First-principles data

| crystal | space group | system | method | remark | result | experiment |
|---|---|---|---|---|---|---|
| Sr$_{2}$ZnNAs | P2$_{1}$/m | (010) surface plane, 6.0 Å film | MS-PBEl | doubtful: it includes the strain energy of another functional's geometry | surface energy γ 0.9 J/m² | - |
| titanium dioxide-B | - | substitutional S impurity at the O site ($\mathrm{S_{O}}$), site 4i at 0.13 0 0.5 | DFT-HSE06 | further charges may be stable | charge-state transition level (4+/2+) referenced to the VBM 2.37 eV; charge-state transition level (4+/2+) under the CBM 2.01 eV; charge-state transition level (2+/0) referenced to the VBM 2.77 eV; charge-state transition level (2+/0) under the CBM 1.60 eV | - |
| Eu$_{6}$TaO$_{12}$ | R$\bar{3}$ | - | DFT-HSE06 | - | calculated band gap in one spin channel 6.23 eV | - |
| CsNa$_{2}$P | Pmmn | neutral H interstitial ($\mathrm{H_{i}}$), 32-atom cell | DFT-PBEsol | - | calculated largest spacing between adjacent energy levels near the Fermi level 0.282 eV; calculated HOMO-LUMO energy gap ΔE$_{HL}$ 0.000 eV | - |
| strontium stannate | Cmcm | Sn vacancy ($\mathrm{V_{Sn}}$) | r²SCAN with HSE06 band edges | - | unpaired electron count at charge +2 0.00; unpaired electron count at charge +1 1; unpaired electron count at charge 0 0.00; unpaired electron count at charge -1 1; unpaired electron count at charge -2 0.00; unpaired electron count at charge -3 1 | - |
| CuPt-ordered GaAs$_{0.5}$P$_{0.5}$ | - | P vacancy ($\mathrm{V_{P}}$), in the growth that favours it most | r²SCAN with HSE06 band edges | further charges may be stable | formation energy (E$_{F}$ = E$_{g}$/2) 2.34 eV | - |
| C20H16N4O16Yb2 | P-1 | - | r²SCAN+rVV10 | - | formation energy per atom -0.9 eV/atom | - |
| Rb$_{3}$Tl$_{3}$CoF$_{8}$ | R$\bar{3}$m | - | r²SCAN+U | - | E_above_hull 71 meV per atom; mass density 5.52 g/cm^3; formation enthalpy with spin-orbit coupling -2.320 eV/atom | - |
| MnIn | P4/mmm | (101) surface plane | DFT-r2SCAN | - | E$_{vac}$ − E$_{F}$ 4.3 eV | - |
| Li$_{4}$Hf$_{2}$ZnIn$_{5}$ | I4/mmm | - | PET-OMAD-S (machine-learned potential) | - | bulk modulus 49 GPa | - |
| Y6Te3SeS2 | C2/m | - | r²SCAN+rVV10 | - | formation energy per atom -1.9 eV/atom | - |
| CoIn(BO$_{3}$)$_{2}$ | R$\bar{3}$ | - | r²SCAN+U | - | average ħω_LO 68 meV | - |
| ordered Ba$_{0.5}$Ca$_{0.5}$Pt$_{5}$ | Pmmm | - | DFT-r2SCAN | - | 5p-projected electron count per Ba site in the occupied bands 6.0; band center ε_5p − E$_{F}$ of occupied Ba states -12.53 eV; 5d-projected electron count per Pt site in the occupied bands 9.0; band center ε_5d − E$_{F}$ of occupied Pt states -3.12 eV | - |
| ordered GaAs$_{0.75}$P$_{0.25}$ | P$\bar{4}$3m | (210) surface plane, terminated by half a layer of As over 2 Ga, from the bulk band edges | DFT-r2SCAN | - | surface ionization potential 5.2 eV | - |
| PdCu$_{2}$Au | Pmmn | - | DFT-r2SCAN | - | average partial charge on palladium by Bader partitioning -0.20 e; average partial charge on copper by Bader partitioning 0.31 e; average partial charge on gold by Bader partitioning -0.42 e | - |
| magnesium oxalate | P2$_{1}$/c | - | DFT-HSE06 | - | calculated band-gap energy 5.3 eV | - |
| Li$_{3}$UO$_{4}$ | I4/mmm | - | SevenNet-l3i5 (machine-learned potential) | - | volume 11 Å³/atom | - |
| A15 Zr$_{3}$Sn | - | - | DFT-r2SCAN | - | elastic modulus c$_{11}$ 198 GPa; elastic modulus c$_{12}$ 60.2 GPa; elastic modulus c$_{44}$ 37.9 GPa | - |
| Li$_{2}$Pt$_{3}$B | P4$_{3}$32 | - | r²SCANh | - | lattice parameter along the a axis 6.774 angstrom | a = 6.755 Å (filled β-Mn type) |
| Y$_{2}$V$_{2}$O$_{7}$ | C2/m | (110) surface plane, 5.3 Å film | DFT-r2SCAN | - | average nearest-neighbour interatomic distance 1.855 angstrom; film thickness measured between the outermost atomic centers 4.343 angstrom; smallest interatomic separation 1.765 angstrom | - |
| MgPd$_{5}$Ag$_{2}$ | I4/mmm | - | DFT-r2SCAN | - | elastic modulus c$_{11}$ 173 GPa; elastic modulus c$_{12}$ 128 GPa; elastic modulus c$_{13}$ 123 GPa; elastic modulus c$_{33}$ 176 GPa; elastic modulus c$_{44}$ 69.7 GPa; elastic modulus c$_{66}$ 66.9 GPa | - |
| Cu$_{3}$AgAu$_{4}$ | Pmma | - | DFT-r2SCAN | - | calculated band-gap energy 0.0 eV | - |
| Rb$_{2}$Cu$_{2}$NiF$_{6}$ | C2/m | - | r²SCAN+U | - | antiferromagnetic transition temperature 8.8 K; mean-field transition temperature T$_{MF}$ 12 K; Curie–Weiss temperature -12 K; magnon band width 3.1 meV; max. magnon speed 2.2 km/s; lowest spin-wave speed c$_{min}$ 1.3 km/s | - |
| Sc$_{4}$RhPt$_{2}$Ag | R$\bar{3}$m | - | DFT-r2SCAN | - | unscreened Drude ħω_p 4.76 eV; minimum unscreened ħω_p over polarizations 4.58 eV; lowest plasmon frequency 11.68 eV; −ε$_{1}$/ε$_{2}$ at 633 nm 0.53; solar absorptance of an opaque sample 38 %; VLT (10 nm film) 49 % | - |
| Fr2GdF6 | P-62m | - | DFT-r2SCAN | - | mean atoms-in-molecules (AIM) basin volume for Fr 36.1 Å3; mean atoms-in-molecules (AIM) basin volume for Gd 13.8 Å3; mean atoms-in-molecules (AIM) basin volume for F 15.0 Å3 | - |
| KV$_{4}$(P$_{4}$O$_{13}$)(PO$_{4}$)(P$_{2}$O$_{7}$) | P$\bar{1}$ | - | r²SCAN+U | - | formation energy per atom -2.5 eV/atom | - |
| MgBe$_{2}$P$_{2}$ | P$\bar{3}$m1 | - | DFT-HSE06 | - | calculated minimum direct band gap 3.51 eV | - |
| Ca$_{4}$Ti$_{3}$O$_{10}$ | Pbca | - | r²SCAN, of the electrons alone, at long wavelengths | - | refractive index n 2.252; birefringence Δn 0.035 | - |
| Hf$_{2}$N$_{2}$Se | P6$_{3}$/mmc | at 600 K | DFT-r2SCAN | - | frequency at 50% cumulative lattice thermal conductivity for 100 nm grains 107 cm-1; frequency at 90% cumulative lattice thermal conductivity for 100 nm grains 192 cm-1 | - |
| Co$_{2}$O(PO$_{4}$) | C2/c | - | r²SCAN+U | - | elastic modulus c$_{46}$ -6.7 GPa | - |
| KYVBr$_{6}$ | P$\bar{3}$1c | - | r²SCAN+U+rVV10 | - | average partial charge on potassium by Bader partitioning 0.86 e; average partial charge on yttrium by Bader partitioning 2.10 e; average partial charge on vanadium by Bader partitioning 1.36 e; average partial charge on bromine by Bader partitioning -0.72 e | - |
| RbLiBe$_{2}$Cl$_{6}$ | R$\bar{3}$ | - | DFT-HSE06 | - | calculated band-gap energy 7.2 eV | - |